When Nb(110) in contact with anti-CdI2-structured Nb2C(0001) is calculated with r2SCAN+rVV10, the work of separation (WoS) is 5.07 J m-2, the work of adhesion (capped at twice the metal surface energy) is 4.96 J m-2, the contact angle is 0 deg and the interfacial distance is 2.45 angstrom.

When AgCdScCl6 [P-31c] is calculated with r2SCAN+rVV10, the avg. Bader charge (Ag) is 0.68 e, the avg. Bader charge (Cd) is 1.23 e, the avg. Bader charge (Sc) is 2.02 e and the avg. Bader charge (Cl) is -0.65 e.

We ran r2SCAN meta-GGA on tetragonal Mg5Rh4Ir [P4/mmm] and found that its bulk modulus K is 134 GPa.

We ran r2SCAN meta-GGA on Y4CoIr [C2/c] and found that its ⟨V_Bader⟩(Y) is 19.9 Å3, its ⟨V_Bader⟩(Co) is 28.7 Å3 and its ⟨V_Bader⟩(Ir) is 40.9 Å3.